Computed values

We ran r2SCAN+D3(BJ) on GeBiSe in C2/m, #12 and found that its unit cell volume (Z = 4) is 355.7 Å³ and its volume per atom is 29.64 Å³.
When Al<sub>2</sub>YN<sub>3</sub> in P2<sub>1</sub>/m, #11 is calculated with DFT-PBEsol, the unit-cell volume (Z = 2) is 127.3 Å³.
When Rh<sub>3</sub>LaGe in P4mm, #99 is calculated with DFT-r2SCAN, the unit cell volume is 91.80 Å³ and the number of formula units Z is 1.
We ran r2SCAN+rVV10 on La<sub>2</sub>SI<sub>2</sub> in R-3m, #166 and found that its unit cell volume (hexagonal axes, 15 atoms) is 510.7 Å³.
We ran PBE+U on RuEu<sub>2</sub>Ge<sub>3</sub> in P6<sub>3</sub>/mmc, #194 and found that its volume of the unit cell is 558.0 Å³, its number of formula units Z is 4 and its volume per atom is 23.25 Å³.
When ZrPdP2 in P4/nmm is calculated with DFT-r2SCAN, the volume of the conventional unit cell is 127.9 Å³ and the number of atoms in the cell is 8.
We ran SevenNet-l3i5 (machine-learned potential) on tistarite (Ti<sub>2</sub>O<sub>3</sub>) and found that its conventional cell volume (hexagonal axes, 30 atoms) is 316.6 Å³.
When CdCu<sub>2</sub>GeSe<sub>2</sub>S<sub>2</sub> in C2, #5 is calculated with DFT-r2SCAN, the unit cell volume (Z = 2) is 341.9 Å³.
We ran r2SCAN+U on WFeHg<sub>2</sub>O<sub>6</sub> in P-1, #2 and found that its unit cell volume (20 atoms) is 387.4 Å³.
We ran r2SCAN+rVV10 on BeO in Pbam, #55 and found that its cell volume is 110.9 Å³ and its number of formula units Z is 8.
When NbVCrN<sub>3</sub> in I4mm, #107 is calculated with SevenNet-0 (machine-learned potential) (remark: doubtful: it relaxed to a cell whose proportions differ from the given one's by over 8%), the conventional cell volume (Z = 2) is 117.1 Å³.
We ran DFT-r2SCAN on Nd2Zr3N3 in P4/nmm and found that its cell volume V (Z = 10) is 1368 Å³.
When OsP in Pnma, #62 is calculated with SevenNet-0 (machine-learned potential), the volume of the conventional unit cell is 116.8 Å³ and the number of atoms in the cell is 8.
We ran DFT-r2SCAN on ZnNaRbTe<sub>2</sub> in C2/c, #15 and found that its cell volume (20 atoms) is 710.4 Å³.
We ran DFT-r2SCAN on Mo<sub>2</sub>NaK<sub>3</sub>O<sub>8</sub> in C2/c, #15 and found that its unit cell volume is 949.2 Å³, its number of formula units Z is 4 and its volume per atom is 16.95 Å³.
We ran DFT-PBE on TaLiO<sub>3</sub> in Cmcm, #63 and found that its cell volume is 288.1 Å³ and its number of formula units Z is 4.
We ran DFT-r2SCAN on rhombohedral HoCuAl2 in R-3m and found that its unit cell volume (hexagonal axes, Z = 9) is 634.3 Å³ and its volume per atom is 17.62 Å³.
We ran DFT-r2SCAN on cotunnite-type UO<sub>2</sub> and found that its unit cell volume (Z = 4) is 154.6 Å³.
When Sn<sub>6</sub>Fe<sub>3</sub>Mn<sub>3</sub>Er in P6mm, #183 is calculated with DFT-r2SCAN, the unit cell volume is 237.9 Å³, the number of atoms in the cell is 13 and the volume per atom is 18.30 Å³.
When Ta<sub>5</sub>N<sub>6</sub> in P6<sub>3</sub>/mcm, #193 is calculated with DFT-r2SCAN, the unit cell volume is 242.7 Å³ and the number of atoms in the cell is 22.
We ran r2SCAN+D4 on NbHfHS<sub>4</sub> in P3m1, #156 and found that its volume of the conventional unit cell (7 atoms) is 129.8 Å³ and its volume per atom is 18.54 Å³.
We ran DFT-PBEsol on rhombohedral ScF<sub>3</sub> in R-3c, #167 and found that its conventional cell volume (hexagonal axes, Z = 6) is 389.9 Å³.
We ran DFT-r2SCAN on Co<sub>7</sub>Ge<sub>4</sub> in P-6m2, #187 and found that its cell volume (11 atoms) is 134.8 Å³.
We ran DFT (LDA) on AuRh<sub>3</sub>Mg<sub>4</sub> in Im-3m, #229 and found that its volume of the unit cell (Z = 2) is 234.9 Å³.
We ran SevenNet-l3i5 (machine-learned potential) on Ag8Cu in P-3m1 and found that its unit cell volume (Z = 1) is 157.0 Å³.
We ran r2SCAN+rVV10 on Rb3SbSe4 in Pnma and found that its unit-cell volume (Z = 4) is 1141 Å³.
When Al<sub>6</sub>Li<sub>5</sub>F<sub>4</sub> in P-3m1, #164 is calculated with r2SCAN+rVV10, the unit cell volume (Z = 1) is 175.7 Å³.
We ran DFT-r2SCAN on Zr<sub>4</sub>NdPr<sub>3</sub>O<sub>14</sub> in R-3m, #166 and found that its volume of the unit cell (hexagonal axes) is 931.9 Å³, its number of formula units Z is 3 and its volume per atom is 14.12 Å³.
We ran DFT-r2SCAN on HgO in P6<sub>3</sub>mc, #186 (remark: doubtful: it relaxed to a cell whose proportions differ from the given one's by over 8%) and found that its cell volume V (4 atoms) is 68.36 Å³.
We ran DFT (LDA) on Al<sub>5</sub>Mg<sub>2</sub> in C2/m, #12 and found that its conventional cell volume (Z = 2) is 243.8 Å³ and its volume per atom is 17.41 Å³.
We ran DFT-r2SCAN on NiTe<sub>2</sub> in Pa-3, #205 and found that its unit-cell volume (12 atoms) is 260.9 Å³ and its volume per atom is 21.74 Å³.
When Hg2SnGeAs2P2 in C2 is calculated with DFT-r2SCAN, the unit cell volume (16 atoms) is 406.2 Å³.